Calculated properties

Crystal; Space group; Case; Theory; F_vib(300 K, SCPH, r2SCAN-corrected MLIP) [meV per atom]; Lattice vibrational entropy at T = 300 K (SCPH, ML force field corrected to r2SCAN) [J/(mol K)]; Onset temperature of phonon stability (SCPH, ML potential corrected to r²SCAN) [K]
Rb2NaYSb2; P-4m2; temperature: 300; self-consistent phonons (a learned potential corrected by r2SCAN+rVV10, on DFT's structure as the potential relaxed it when warm); -63.5; 275.4; 0.0